Calculated properties

crystal & symmetry & method & remark & result \\
\hline
Mg$_{2}$Al$_{2}$Se$_{4}$S & P$\bar{3}$m1 & r2SCAN+rVV10 & - & unit cell volume (Z = 1) 202.1 Å³ \\
K$_{2}$SrMnV$_{2}$O$_{8}$ & P$\bar{3}$m1 & HSE06 & - & unit cell volume 202.4 Å³; number of atoms in the cell 14; volume per atom 14.46 Å³ \\
Ge$_{2}$SiF$_{8}$ & C2/m & r2SCAN+rVV10 & - & unit cell volume (22 atoms) 319.2 Å³ \\
GaF3 & R-3c & r2SCAN+rVV10 & - & unit cell volume (hexagonal axes, Z = 6) 267.8 Å³; volume per atom 11.16 Å³ \\
Sb$_{6}$S$_{4}$Te$_{5}$ & Cm & PET-MAD-S 1.6+D3(BJ) (machine-learned potential) & - & unit cell volume 883.1 Å³; number of atoms in the cell 30 \\
TiNbO$_{4}$ & I$\bar{4}$m2 & PBEsol & - & unit cell volume 145.7 Å³; number of formula units Z 2; volume per atom 12.14 Å³ \\
GaY$_{2}$N$_{3}$ & P3m1 & PBE & - & unit cell volume 194.3 Å³; number of formula units Z 2; volume per atom 16.19 Å³ \\
Co$_{2}$Ni$_{6}$Zn & Immm & r²SCAN & - & unit cell volume (18 atoms) 194.2 Å³ \\
Lu$_{2}$CoGaO$_{6}$ & P2$_{1}$/c & r2SCAN+U & - & unit cell volume (20 atoms) 205.8 Å³ \\
Ge$_{2}$SnN$_{4}$ & Pm & PBEsol & - & unit cell volume (14 atoms) 190.7 Å³ \\
BaSrFe$_{2}$C$_{6}$ & Fm$\bar{3}$m & r²SCAN & doubtful & unit cell volume (40 atoms) 504.0 Å³ \\
Sr$_{2}$HgPb & Fm$\bar{3}$m & r2SCAN+rVV10 & - & unit cell volume 519.5 Å³; number of formula units Z 4 \\
C & R$\bar{3}$m & GFN1-xTB (tight binding) & - & unit cell volume (hexagonal axes, 12 atoms) 103.3 Å³ \\
Ni$_{2}$InGe & Fm$\bar{3}$m & PET-OMat-S (machine-learned potential) & - & unit cell volume 229.8 Å³; number of atoms in the cell 16; volume per atom 14.36 Å³ \\
BaSrAg$_{4}$S$_{4}$ & C2/m & HSE06 & - & unit cell volume (20 atoms) 467.5 Å³; volume per atom 23.37 Å³ \\
Zr$_{8}$SnGe$_{3}$ & I4mm & r²SCAN & - & unit cell volume 501.3 Å³; number of formula units Z 2 \\
Ag2Ga & P-62m & MS2 & - & unit cell volume 146.5 Å³; number of formula units Z 3 \\
WN2 & P6422 & r2SCAN+D3(BJ) & - & unit cell volume (9 atoms) 185.4 Å³; volume per atom 20.60 Å³ \\
CaNbB$_{4}$ & P6/mmm & PET-MAD-S 1.6 (machine-learned potential) & - & unit cell volume (6 atoms) 62.18 Å³; volume per atom 10.36 Å³ \\
BaSn$_{2}$Te$_{3}$ & P$\bar{3}$m1 & PET-OMat-S (machine-learned potential) & - & unit cell volume 220.7 Å³; number of formula units Z 1 \\
CaO$_{2}$ & C2/c & r2SCAN+rVV10 & - & unit cell volume (Z = 4) 145.9 Å³ \\
LaCoPO & P4/nmm & r²SCAN & - & unit cell volume (8 atoms) 130.8 Å³; volume per atom 16.35 Å³ \\
BaIr & R$\bar{3}$m & PBEsol & - & unit cell volume (hexagonal axes, Z = 6) 432.0 Å³; volume per atom 36.00 Å³ \\
LiPSe$_{2}$ & P4/mmm & PET-OMat-S (machine-learned potential) & - & unit cell volume 72.72 Å³; number of atoms in the cell 4; volume per atom 18.18 Å³ \\